Formula; Space group; System; Method; Result
rhombohedral LaRuGe2; R-3m, #166; in the LaNiGe2 lattice; PBEsol+DMFT; Sommerfeld constant 6.012 mJ/(mol K²)
tetragonal YGaSn2; P4/mmm, #123; -; r2SCAN meta-GGA; "energy above the ground-state hull 80 meV atom⁻¹; cohesive energy Ec 3.82 eV/atom; density of states at the Fermi level 0.35 per eV per atom; γ_bare 3.28 mJ/(mol K²); density 6.92 g/cm^3; energy of formation including the spin-orbit interaction -0.450 eV/atom"